r²SCAN + SOC predicts that ordered Hg0.2Cd0.8O (space group C2/m, #12) (remark: The undoped crystal's own electrons and holes change the coefficient by 10 μV/K or more up to 10²¹ per cm³ at 300 K, up to 10²¹ at 600 K and up to 10²¹ at 900 K, and the second set's often at heavier doping and lower temperature too. Those values hang on the overlap, and on giving electrons and holes the same relaxation time. r2SCAN can close a real gap) has a 300 K thermoelectric power (TEP) without doping of 37 μV K⁻¹, a 600 K thermoelectric power (TEP) without doping of 30 μV K⁻¹ and a 900 K thermoelectric power (TEP) without doping of 18 μV K⁻¹.

HSE06 + SOC gives Mg6Sn2Si (space group Immm, #71) an a-axis Seebeck coefficient α_a (undoped, T = 300 K) of -127 μV K⁻¹, an a-axis Seebeck coefficient α_a (undoped, T = 600 K) of -97 μV K⁻¹, an a-axis Seebeck coefficient α_a (undoped, T = 900 K) of -88 μV K⁻¹, a thermopower S (undoped, b direction, 300 K) of -112 μV K⁻¹, a thermopower S (undoped, b direction, 600 K) of -123 μV K⁻¹ and a thermopower S (undoped, b direction, 900 K) of -118 μV K⁻¹.

HSE06 + SOC gives K3AuGe4 (space group Pmmn) a 600 K thermoelectric power (TEP) without doping of 74 μV K⁻¹ and a 900 K thermoelectric power (TEP) without doping of 90 μV K⁻¹.

HSE06 + SOC gives scandium sesquitelluride (space group P-31c, #163) a 300 K thermoelectric power (TEP) without doping of 538 μV K⁻¹, a 600 K thermoelectric power (TEP) without doping of 298 μV K⁻¹ and a 900 K thermoelectric power (TEP) without doping of 217 μV K⁻¹.

HSE06 + SOC gives Ca3P4 (space group Fdd2, #43) a thermopower S (undoped, b direction, 900 K) of -678 μV K⁻¹ and a Seebeck coefficient along c at zero doping and T = 900 K of -384 μV K⁻¹.

HSE06 + SOC predicts that Ag6SeSF2 (space group P1, #1) has a 900 K thermoelectric power (TEP) without doping of -279 μV K⁻¹.

r²SCAN + SOC predicts that Y2CF2 (space group P-3m1, #164) (remark: The undoped crystal's own electrons and holes change the coefficient by 10 μV/K or more up to 10¹⁸ per cm³ at 900 K, and the second set's often at heavier doping and lower temperature too. Those values hang on the gap, and on giving electrons and holes the same relaxation time. r2SCAN usually makes a gap too narrow. HSE06 gives these bands a gap of 1.94 eV) has an a-axis Seebeck coefficient α_a (undoped, T = 900 K) of -510 μV K⁻¹ and a Seebeck coefficient along c at zero doping and T = 900 K of -838 μV K⁻¹.

r²SCAN + SOC gives bismuth copper oxytelluride (space group P4/nmm, #129) (remark: The undoped crystal's own electrons and holes change the coefficient by 10 μV/K or more up to 10²⁰ per cm³ at 300 K, up to 10²⁰ at 600 K and up to 10²¹ at 900 K, and the second set's often at heavier doping and lower temperature too. Those values, of which some even have their sign reversed, hang on the overlap, and on giving electrons and holes the same relaxation time. r2SCAN can close a real gap. HSE06 gives these bands a gap of 0.20 eV) a 300 K thermoelectric power (TEP) without doping of 10 μV K⁻¹, a 600 K thermoelectric power (TEP) without doping of -11 μV K⁻¹ and a 900 K thermoelectric power (TEP) without doping of -21 μV K⁻¹.

r²SCAN + SOC gives ordered GaAs0.25P0.75 (space group P-43m, #215) a 900 K thermoelectric power (TEP) without doping of 32 μV K⁻¹.

HSE06 + SOC gives orthorhombic palladium disulfide a 600 K thermoelectric power (TEP) without doping of -39 μV K⁻¹ and a 900 K thermoelectric power (TEP) without doping of -8 μV K⁻¹.

r²SCAN + SOC predicts that chalcopyrite magnesium germanium diarsenide has an a-axis Seebeck coefficient α_a (undoped, T = 600 K) of -580 μV K⁻¹, an a-axis Seebeck coefficient α_a (undoped, T = 900 K) of -303 μV K⁻¹, a Seebeck coefficient along c at zero doping and T = 600 K of -464 μV K⁻¹ and a Seebeck coefficient along c at zero doping and T = 900 K of -231 μV K⁻¹.

r²SCAN + SOC predicts that GeIrTe (space group P21/c, #14) (remark: The undoped crystal's own electrons and holes change the coefficient by 10 μV/K or more up to 10¹⁸ per cm³ at 900 K, and the second set's often at heavier doping and lower temperature too. Those values hang on the gap, and on giving electrons and holes the same relaxation time. r2SCAN usually makes a gap too narrow. HSE06 gives these bands a gap of 1.32 eV) has a 600 K thermoelectric power (TEP) without doping of 189 μV K⁻¹ and a 900 K thermoelectric power (TEP) without doping of 135 μV K⁻¹.